Calculated properties

Ni0.75Mn0.25TiO3 [R-3], random mixed crystal by r²SCAN+U → mean sizes of spin moments in atomic spheres (Mn) 4.10 μB, mean sizes of spin moments in atomic spheres (Ni) 1.69 μB
Ga1.917Rh0.083Se3 [Cc], random alloy by r2SCAN → mean sizes of spin moments in atomic spheres (Rh) 0.97 μB
V1.25Al0.75O3 [C2/c], random mixed crystal by r²SCAN+U → mean sizes of spin moments in atomic spheres (V) 1.46 μB